{"formula": "manganese orthoarsenate", "sg": "P2₁/c, no. 14", "xc": "r²SCAN+U", "cell volume V [Å³]": 343.5, "number of formula units Z": 2}
{"formula": "Cu4 Hf3 Si2", "sg": "P6̄2m, no. 189", "xc": "MACE-MPA-0 (machine-learned potential)", "unit cell volume (Z = 1) [Å³]": 136.9}
{"formula": "Ga1 Pt1 Zr1", "sg": "P6₃/mmc, no. 194", "xc": "HISS+SOC", "cell volume [Å³]": 101.9, "number of atoms in the cell": 6}
{"formula": "magnesium chloride bromide", "sg": "P3̄m1, no. 164", "xc": "r²SCAN+rVV10", "unit cell volume (Z = 2) [Å³]": 152.3}
{"formula": "O3 Ta1 Zn1", "sg": "P1̄, no. 2", "xc": "DFT (r2SCAN)", "volume of the conventional unit cell [Å³]": 136.9, "number of atoms in the cell": 10, "volume per atom [Å³]": 13.69}
{"formula": "As1 Mg2 Na4 Sb3 Zn2", "sg": "Fmm2, no. 42", "xc": "DFT (PBEsol)", "cell volume V [Å³]": 1248, "number of formula units Z": 4}
{"formula": "Ga2 Rh1 V1", "sg": "P4/nmm, no. 129", "xc": "DFT (r2SCAN)", "unit cell volume [Å³]": 112.0, "number of formula units Z": 2}
{"formula": "PdCo3GeSi3", "sg": "R3", "xc": "DFT (r2SCAN)", "unit cell volume (hexagonal axes) [Å³]": 282.2, "number of atoms in the cell": 24, "volume per atom [Å³]": 11.76}
{"formula": "Bi1 Mn2 O5", "sg": "Pbam, no. 55", "xc": "r²SCAN+U", "unit cell volume (Z = 4) [Å³]": 374.1}
{"formula": "Fe1 N2 Y1", "sg": "I4̄2d, no. 122", "xc": "r²SCAN+rVV10", "cell volume V (16 atoms) [Å³]": 208.5}
{"formula": "Cd3 Hg1 Te4", "sg": "Pm, no. 6", "xc": "DFT (PBEsol)", "unit cell volume [Å³]": 274.1, "number of formula units Z": 1}
{"formula": "Cl3 Li2 P3 Ta2", "sg": "Amm2, no. 38", "xc": "PET-OMat-S (machine-learned potential)", "cell volume V (Z = 2) [Å³]": 372.3, "volume per atom [Å³]": 18.61}
{"formula": "Ni1 Ta1", "sg": "P4/nmm, no. 129", "xc": "r²SCAN+rVV10", "unit cell volume [Å³]": 56.50, "number of formula units Z": 2}
{"formula": "Ga2 Mg1", "sg": "P6₃/mmc, no. 194", "xc": "DFT (r2SCAN)", "unit cell volume (Z = 2) [Å³]": 110.2, "volume per atom [Å³]": 18.37}
{"formula": "C₁₄H₁₀N₄S₄", "sg": "C2/m, no. 12", "xc": "rVV10", "unit cell volume [Å³]": 708.7, "number of formula units Z": 2}
{"formula": "bismuth arsenide", "sg": "P6₃mc, no. 186", "xc": "PET-MAD-S 1.6 (machine-learned potential)", "volume of the unit cell (Z = 2) [Å³]": 135.1}